DFT results

Crystal & Symmetry & Method & Result \\
\hline
BrScTe & R3m & r²SCAN+rVV10 & cell volume V (hexagonal axes, Z = 3) 274.4 Å³ \\
La-Au-Al compound La$_2$Au$_3$Al & Pmm2 & r²SCAN & cell volume V 145.0 Å³; number of atoms in the cell 6; volume per atom 24.17 Å³ \\
U-Au-Cd compound UAu$_4$Cd$_2$ & I4/mmm & r²SCAN & cell volume V 284.1 Å³; number of atoms in the cell 14 \\
chalcopyrite zinc germanium arsenide & - & HSE & cell volume V 364.4 Å³; number of formula units Z 4 \\
dolomite-type B$_2$MgO$_6$Sn & - & r²SCAN & cell volume V (hexagonal axes, 30 atoms) 287.7 Å³ \\
Zr4S2Se5Te & P3m1 & r²SCAN+D3(BJ) & cell volume V 305.4 Å³; number of formula units Z 1 \\
Lu-Ni-Sn compound LuNi$_4$Sn & F$\bar{4}$3m & GGA-PBE & cell volume V 343.7 Å³; number of atoms in the cell 24 \\
Ge$_2$Pd$_4$Si$_2$V$_2$Zr & Immm & GGA-PBEsol & cell volume V 330.1 Å³; number of atoms in the cell 22; volume per atom 15.00 Å³ \\